Computed values

Q: What does LDA give for C$_{10}$H$_{7}$F$_{2}$NO$_{3}$S (space group P$\bar{1}$, triclinic)?
A: The calculated direct band gap is 2.813 eV.

Q: What does r²SCAN give for Ni$_{12}$Zr$_{2}$P$_{7}$ (space group P$\bar{6}$, hexagonal)?
A: The D(E$_{F}$) is 0.35 per eV per atom.

Q: What does r²SCAN give for ZnAuPdY (space group R3m, rhombohedral)?
A: The D(E$_{F}$) is 0.50 per eV per atom.

Task: estimate the r²SCAN+rVV10 result for the orthorhombic ZrGe$_{2}$(001)/orthorhombic LaGaO$_{3}$(100) interface.
Answer: closest atomic contact across the interface 1.96 Å and interface dipole potential 0.14 eV

Q: What does MACE-MPA-0 (machine-learned potential) give for CdSbS$_{2}$Cl (space group C2/m, monoclinic)?
A: The lowest optical phonon frequency at Γ (imaginary shown as negative) is 36.62 1/cm.

Task: estimate the DD-RSH-CAM result for Cd on Te's site in MgCd4Te5 (space group R3m) (site 3a at 0 0 0.75) (remark: further charges may be stable).
Answer: (+2/0) transition level above the valence band 1.31 eV, (+2/0) transition level below the conduction band 0.92 eV, (0/-1) acceptor level above the valence band 2.03 eV and (0/-1) acceptor level below the conduction band 0.21 eV

Task: estimate the RS-DDH result for chlorine at the iodine position in AcSrO$_{2}$I (space group I4mm, tetragonal) (20% Cl).
Answer: calculated width of the largest electronic gap close to E$_{F}$ 4.863 eV and calculated highest occupied to lowest unoccupied eigenvalue gap 4.863 eV

Q: What does r²SCAN with HSE06 band edges give for Ni2Si on Si(110), with segregated Ti (remark: this method failed its lab check)?
A: The Φ$_{Bn}$ is 0.42 eV and the Φ$_{Bp}$ is 0.70 eV.